Simulation summary

FeOCl-type hafnium nitride chloride by HSE06 => computed band gap 3.28 eV [lab value: HfNCl (β, R-3m): band gap = 3.5 eV (indirect, approximate)]
Li5Zn2 (R-3m), on the lattice of Li5Sn2 by PBEsol => computed band gap 0.00 eV
LiBiO₂ (Pmn2₁) by HSE06 => computed band gap 2.12 eV
Pb₂HgSTe₂ (P3m1), fixed Cd₂HgSTe₂ cell by r2SCAN0 (remark: doubtful: the step to a band edge, which was taken from another method's bands, may not hold here) => computed band gap 0.94 eV
NaMgAs (P4/nmm) by LDA => computed band gap 1.07 eV
Ca5Ge (I4/mcm) by PBE => computed band gap 0.00 eV
TiPtS₂Se₂ (P2/m) by HSE06 (remark: doubtful: the step to a band edge, which was taken from another method's bands, may not hold here) => computed band gap 0.67 eV
AlGe2O5(OH) (P-1) by r2SCAN => computed band gap 4.26 eV
Hg₃Te₂Cl₂ (I2₁3) by HSE06 => computed band gap 2.95 eV [lab value: band gap = 3.0 eV]
SiBS₄ (P1) by HSE06 => computed band gap 3.47 eV
cubic perovskite BaNbO₃ by r2SCAN => computed band gap 0.00 eV
sodium tetrafluoroborate (I-4) by DD-r2SCANH => computed band gap 15.06 eV